r2SCAN with HSE06 band edges predicts that a Se vacancy defect in defect chalcopyrite HgAl2Se4 has an E_ZPL (hole capture, initial charge -1) of 2.15 eV, a lattice reorganization energy λ (h⁺ capture, initial q = -1) of 0.46 eV, a mean phonon energy of the q → q + 1 hole-capture transition with q = -1 of 26 meV, a lower-bound Huang-Rhys factor for capture of a hole by the defect with charge -1 of 17.8, a classical energy barrier for hole capture by multiphonon emission at charge -1 of 1.53 eV and an emission maximum assuming radiative hole capture by a center of charge -1 of 1.69 eV. MACE-MPA-0+D3(BJ) (machine-learned potential) gives K4AuI2Cl (P2/m, monoclinic) a softest optical mode frequency at q = 0 (negative if unstable) of 25.47 cm⁻¹.